First-principles data

compound & symmetry & method & remark & result \\
\hline
HP-LaPdSn & - & DFT (r2SCAN) & - & net moment per formula unit 0.00 μB \\
rhombohedral Li₈ScO₆ & R-3 & DFT (r2SCAN) & - & magnetic moment 1.00 μB/formula unit \\
orthorhombic CsOsWO₆ & Imma & DFT (r2SCAN) & - & magnetic moment 0.00 μB per formula unit \\
hexagonal LuPt₂Sn₂ & P6₃/mmc & DFT (r2SCAN) & - & total moment μ_tot 0.00 μB per formula unit \\
trigonal InCrTe₂ & P-3m1 & r²SCAN+rVV10 & - & magnetic moment per formula unit 0.00 μB \\
monoclinic lithium alanate (LiAlH₄) & P2₁/c & DFT (r2SCAN) & - & net moment per formula unit 0.00 μB \\
orthorhombic Mo₃Cr₃Ga₂ & Pmm2 & DFT (r2SCAN) & - & net moment per formula unit 0.68 μB \\
trigonal MnCuZn & P-3m1 & DFT (r2SCAN) & - & total spin moment 3.92 μB/formula unit \\
tetragonal EuB₂S₄ & I422 & r²SCAN+rVV10 & - & total magnetic moment 7.0 μB per formula unit \\
PrCo2Al8 & Pbam & DFT (r2SCAN) & 4f moments left out & total spin moment per formula unit 0.00 μB \\
tetragonal Na₂HgO₂ & I4/mmm & r²SCAN+rVV10 & - & magnetic moment 0.00 μB/formula unit \\
Li4CaN3H3 & Imm2 & DFT (r2SCAN) & - & net moment per formula unit 0.00 μB \\
TlBa2TaO6 & C2/m & DFT (r2SCAN) & - & magnetic moment 0.00 μB per formula unit \\
orthorhombic Th₂PoO₆ & Imm2 & DFT (r2SCAN) & - & total magnetic moment 0.00 μB per formula unit \\
hexagonal KAg₂In₃ & P6/mmm & DFT (r2SCAN) & - & net moment 0.00 μB/formula unit \\
triclinic WMo₂N₆ & P1 & DFT (r2SCAN) & - & total spin moment 0.00 μB/formula unit \\